Within r2SCAN+rVV10, Ga7N2P2As3 (Cm) is found to have a volume of the unit cell (28 atoms) of 506.0 Å³ and a volume per atom of 18.07 Å³.
Ga₇Pt₂Y₃ (Cmmm) was studied in r²SCAN, where its conventional cell volume equals 465.1 Å³ and its number of atoms in the cell equals 24.
ordered Mg₀.₇₅Cd₀.₂₅S (P-43m) was studied in r²SCAN, where its cell volume V equals 186.6 Å³, its number of atoms in the cell equals 8 and its volume per atom equals 23.32 Å³.
Within r²SCAN, NiIrSi2 (Pmc21) is found to have a unit cell volume of 105.0 Å³ and a number of formula units Z of 2.
Within HSE06, ordered Ge₀.₂Si₀.₈ (I4₁/amd) is found to have a cell volume V of 410.6 Å³ and a number of atoms in the cell of 20.
GaMnPdHf (F-43m) was studied in rMS-RPBEl, where its unit-cell volume equals 238.7 Å³ and its number of atoms in the cell equals 16.
β-quartz SiO₂ was studied in PBE, where its cell volume V (Z = 3) equals 126.1 Å³ and its volume per atom equals 14.01 Å³.
CuAgZn (P3m1) was studied in SevenNet-l3i5 (machine-learned potential), where its volume of the unit cell equals 45.16 Å³ and its number of formula units Z equals 1.
YB₆ (Pm-3m) was studied in HSE06, where its volume of the unit cell equals 68.00 Å³ and its number of atoms in the cell equals 7.
Al₂GaN₂As (P3m1) was studied in vdW-DF2, where its unit cell volume equals 180.9 Å³ and its number of formula units Z equals 2.
NiLaB (P2₁3) was studied in r²SCAN, where its conventional cell volume equals 192.6 Å³ and its number of formula units Z equals 4.
Within r²SCAN, Mn₂B₃ (Cmcm) is found to have a unit cell volume of 163.2 Å³ and a number of formula units Z of 4.
Mg2GeO4 (Fd-3m) was studied in PET-OMAD-S (machine-learned potential), where its cell volume (Z = 8) equals 565.7 Å³.
Within r2SCAN+rVV10, NbAgK₂S₄ (Fddd) is found to have a unit-cell volume of 1719 Å³ and a number of atoms in the cell of 64.
PdRb₂I₂Br₄ (I4/mmm) was studied in HSEsol, where its cell volume V equals 603.9 Å³ and its number of atoms in the cell equals 18.
Within r²SCAN, FeNiAl2 (P4/mmm) is found to have a unit cell volume (Z = 1) of 46.25 Å³.
Within PBEsol, AlSb (F-43m) is found to have a conventional cell volume (Z = 4) of 234.7 Å³ and a volume per atom of 29.34 Å³.
Within PET-MAD-S 1.6+D3(BJ) (machine-learned potential), ordered WS₁.₅Se₀.₅ (R3m) is found to have a cell volume (hexagonal axes) of 332.4 Å³ and a number of atoms in the cell of 18.
Within LDA, 1T-VSe₂ (remark: doubtful) is found to have a unit cell volume of 54.39 Å³ and a number of atoms in the cell of 3.
Within PET-OMat-S (machine-learned potential), CoFeMn (I4mm) is found to have a volume of the unit cell (Z = 2) of 69.02 Å³.
La2YC3O9F3 (Amm2) was studied in PBEsol, where its unit-cell volume (Z = 2) equals 421.3 Å³.
Within r²SCAN, W₂PoO₈ (Fd-3m) is found to have a cell volume of 5109 Å³, a number of atoms in the cell of 176 and a volume per atom of 29.03 Å³.
Within MACE-MPA-0 (machine-learned potential), NbMg₄SO₄ (I4/m) is found to have a volume of the conventional unit cell of 232.5 Å³ and a number of formula units Z of 2.
Within PET-MAD-S 1.6+D3(BJ) (machine-learned potential), MoCs₃O₃Br₃ (R3) is found to have a unit cell volume (hexagonal axes, Z = 3) of 900.1 Å³.